Computed values

zircon-type ScVO4 (I4_1/amd), mobile electrons by HSE06 + spin-orbit coupling => largest ratio of power factor to scattering time at 300 K 4.3 ×10¹⁰ W/(m K² s), largest ratio of power factor to scattering time at 600 K 12 ×10¹⁰ W/(m K² s), largest ratio of power factor to scattering time at 900 K 21 ×10¹⁰ W/(m K² s)